DFT results

At the AM05 level, trigonal BeS₂Zn (P3m1) shows a volume of the unit cell (Z = 1) of 66.99 Å³ and a volume per atom of 16.75 Å³. At the PBEsol level, InHfF5 (Imm2) shows a volume of the unit cell of 296.2 Å³ and a number of atoms in the cell of 14. According to HSE06, K2AuIBr4 (C2/m) has a volume of the unit cell (Z = 2) of 596.6 Å³. At the HSE06 level, triclinic CsRb₃Se₁₂ (P1) shows a volume of the unit cell of 575.6 Å³ and a number of formula units Z of 1. At the r2SCAN level, cubic thallous iodide (Pm3̄m) shows a volume of the unit cell (2 atoms) of 76.37 Å³ and a volume per atom of 38.19 Å³. At the vdW-DF3-opt1 level, tetragonal Bi₂Cd₄O (I4/mmm) shows a volume of the unit cell (14 atoms) of 329.1 Å³ and a volume per atom of 23.50 Å³. According to PBE, tetragonal CdMnO₂ (P4/mmm) (remark: not the ground state) has a volume of the unit cell of 50.27 Å³, a number of atoms in the cell of 4 and a volume per atom of 12.57 Å³. At the r2SCAN level, orthorhombic disodium selenide (Na₂Se) (Fdd2) shows a volume of the unit cell (24 atoms) of 602.0 Å³. According to r2SCAN, monoclinic Bi₂O₂Se₃Sr₂ (C2/m) has a volume of the unit cell (Z = 2) of 446.2 Å³. According to PBEsol, gallium(III) arsenide (GaAs) has a volume of the unit cell (Z = 4) of 184.3 Å³. At the PBE level, rhombohedral Hf₂N₅Ti₂V (R3̄m) shows a volume of the unit cell (hexagonal axes) of 308.4 Å³ and a number of formula units Z of 3. According to rVV10, trigonal Se₇TaTeW₃ (P3m1) has a volume of the unit cell of 267.9 Å³, a number of atoms in the cell of 12 and a volume per atom of 22.33 Å³. According to r2SCAN, tetragonal AGS has a volume of the unit cell (Z = 4) of 344.3 Å³. At the SG4 level, monoclinic CuInMg₂Se₄ (Cm) shows a volume of the unit cell (16 atoms) of 400.1 Å³. According to PET-OMAD-S (machine-learned potential), tetragonal BInP₂ (P4̄m2) has a volume of the unit cell of 70.15 Å³, a number of atoms in the cell of 4 and a volume per atom of 17.54 Å³. At the r2SCAN+U level, rhombohedral CaMn₂MoO₁₂Ra₄ (R3m) shows a volume of the unit cell (hexagonal axes) of 899.4 Å³ and a number of atoms in the cell of 60. At the PBEsol level, tetragonal As₂PbSi (I4̄2d) shows a volume of the unit cell (16 atoms) of 386.5 Å³. At the MS2 level, YPt2B2C (I4/mmm) shows a volume of the unit cell (12 atoms) of 151.9 Å³ and a volume per atom of 12.66 Å³. According to r2SCAN, monoclinic Hf₄N₈Sc₃ (C2/m) has a volume of the unit cell of 363.9 Å³, a number of formula units Z of 2 and a volume per atom of 12.13 Å³. According to PET-MAD-S 1.6 (machine-learned potential), K2CuBr (Cmcm) has a volume of the unit cell of 555.3 Å³ and a number of formula units Z of 4. According to r2SCAN, KBa7Sc4Nb4O24 (P-43m) has a volume of the unit cell (40 atoms) of 558.0 Å³ and a volume per atom of 13.95 Å³. At the r2SCAN level, orthorhombic GeSiTiZr (Pmmm) shows a volume of the unit cell of 68.48 Å³, a number of atoms in the cell of 4 and a volume per atom of 17.12 Å³. At the LDA level, TiSiO4 (I-4) shows a volume of the unit cell of 241.1 Å³ and a number of atoms in the cell of 12. At the r2SCAN+rVV10 level, Mg2(CH2O2N)(BO3) (C2) shows a volume of the unit cell (48 atoms) of 523.2 Å³.